First-principles data

formula; symmetry; system; observed; functional; work function φ [eV]
Cu2HfIn; Fm-3m, no. 225; (100) face, outermost layer HfIn, subsurface 2 Cu; -; DFT-r2SCAN; 4.0
ZrCl; P-3m1, no. 164; two-dimensional crystal, 1 layer; -; r²SCAN+D3(BJ); 4.5
ZrTe; P-6m2; (11-20) surface, ending in ZrTe over ZrTe; -; DFT-r2SCAN; 3.6
TiMo5Si2; P-4m2; (001) surface, ending in half a plane of Ti over Mo2Si; -; DFT-r2SCAN; 3.9
Sr2Rh3Sn; R-3m, no. 166; (0001) face; -; DFT-r2SCAN; 2.5
Y2MgCu2; P4/mbm, no. 127; (110) face; -; DFT-r2SCAN; 3.5
Al2Cu; -; (010) film, about 8 Å thick ({110} on the underlying cubic axes), with Ru for the outermost Cu; -; rev-vdW-DF2; 4.4
Zr6InSn; P-6m2, no. 187; (10-11) face, outermost layer 2 Zr, subsurface 2 Zr and ZrSn; -; DFT-r2SCAN; 3.5
Ru; P63/mmc; (10-11) surface, ending in Ru over Ru and Ru; Ru (hcp, P63/mmc): work function = 4.52 eV (photoelectric); DFT-r2SCAN; 4.8
ScHfPt2; Fm-3m, no. 225; (111) face; -; DFT-r2SCAN; 3.2
Zr2FeNi6; C2/m, no. 12; (130) face; -; DFT-r2SCAN; 4.1
Sr2Bi2Ti2OF2; I4/mmm, no. 139; (001) face, outermost layer Bi, subsurface Ti2O; -; DFT-r2SCAN; 4.8
K3Pt2O4; Cmcm; (110) surface, ending in 2 K over KO2; -; DFT-r2SCAN; 2.5
CsCuSe2; Pmmm, no. 47; (001) face; -; DFT-r2SCAN; 2.9
Ti4AuIn3; P4/mmm, no. 123; (110) face, 10.4 Å film; -; DFT-r2SCAN; 4.2
GeAsTe2; Pmmm; (001) surface, ending in half a plane of GeTe over AsTe; -; r²SCAN+rVV10; 4.6